First-principles data

Formula; Space group; System; Functional; Remark; Result
SrCaSn(PO4)2; P21/m; -; r2SCAN; -; "formation energy relative to the convex hull 34 meV per atom; crystal binding energy relative to isolated atoms 5.55 eV per atom; ρ 3.86 g/cm^3; ΔEf with SOC -2.731 eV per atom"
Au2CuSbSe4; I-42m, no. 121; P = 0.5 GPa; MACE-MPA-0 (machine-learned potential); -; average volume per atom 26.2 Å³/atom
R-3c LaAlO3(10-14) on Pnnm RuSb2(110); -; -; r2SCAN+rVV10 with HSE06 band edges; -; "valence band offset ΔEv (positive if lower in RuSb2) -3.07 eV; conduction band offset ΔEc (positive if lower in RuSb2) 1.65 eV"
Ba3LaNb2O9; P-3m1; -; r2SCAN; -; "mean Bader charge on barium atoms 1.58 e; mean Bader charge on lanthanum atoms 2.05 e; mean Bader charge on niobium atoms 2.68 e; mean Bader charge on oxygen atoms -1.35 e"
zinc-blende ZnS; -; Zn-vacancy-assisted migration of Zn-site Ga, charge state -1; r2SCAN; -; "migration barrier in all three dimensions 1.63 eV; peak energy of the highest guest-atom jump 1.63 eV"
CaY2S4; Pnma, no. 62; Li substitutional on Ca (Li_Ca); DD-RSH-CAM; -; "trap level Et − Ev (−1/+1) 0.66 eV; trap depth Ec − Et (−1/+1) 2.32 eV"
rutile iridium oxide (100) deposited on orthorhombic silver metagermanate (011); -; -; r2SCAN+rVV10; -; "minimum distance across the interface d_min 1.99 Å; interface dipole (ID) 1.06 eV"
LaTeCl; P4/nmm, no. 129; -; HSE06+D3; -; theoretical band-gap energy 1.04 eV
TiRhPdZn; F-43m, no. 216; -; r2SCAN; -; "absorption cross section per particle volume (C_abs/V) for a small sphere immersed in water, 400 to 700 nm 11 μm²/μm³; absorption cross section per particle volume (C_abs/V) for a small sphere immersed in water, 700 to 1350 nm 6.1 μm²/μm³"
Bi3SbTe6; R-3m, no. 166; conduction electrons; HSE06 + spin-orbit coupling; -; "Seebeck coefficient S at T = 300 K and doping concentration 1e+18 cm⁻³ -100 μV K⁻¹; Seebeck coefficient S at T = 300 K and doping concentration 1e+19 cm⁻³ -191 μV K⁻¹; Seebeck coefficient S at T = 300 K and doping concentration 1e+20 cm⁻³ -48 μV K⁻¹"
LiTlI4; I-4, no. 82; -; r2SCAN + spin-orbit coupling; -; "ΔSO 0.89 eV; spin splitting ΔEVB 0.00 meV; k-linear spin-splitting coefficient of the valence band 0.09 eV Å; spin-splitting energy ΔE (CB) 13 meV; conduction-band spin-splitting coefficient α 0.23 eV Å"
In3Se4; R-3m; -; r2SCAN+rVV10; -; "mean Bader charge on indium atoms 1.09 e; mean Bader charge on selenium atoms -0.82 e"
copper silver sulfide (AgCuS); Cmcm, no. 63; holes; r2SCAN + spin-orbit coupling; The undoped crystal's own electrons and holes change the coefficient by 10 μV/K or more up to 10¹⁹ per cm³ at 600 K and up to 10²⁰ at 900 K, and the second set's often at heavier doping and lower temperature too. Those values, of which some even have their sign reversed, hang on the gap, and on giving electrons and holes the same relaxation time. r2SCAN usually makes a gap too narrow. HSE06 gives these bands a gap of 1.03 eV; maximum PF/τ at 300 K 8.4 ×10¹⁰ W/(m K² s)
YSc2Ir; Cmcm, no. 63; -; r2SCAN; -; "ρλ figure of merit along the worst transport axis 28.2 ×10⁻¹⁶ Ω m²; degree of spin polarization of the current 7 %"
Pu2Ni; P-62m, no. 189; -; rVV10; not the ground state; "electronic DOS in a window of about ±0.2 eV centered on the Fermi energy 3.780 states/eV per atom; spin polarisation in the vicinity of the Fermi level 74.77 %; maximum local spin moment 4.950 μB"
PbSi4C5; Imm2; -; HSE06; doubtful; electron band mass 0.29 m_e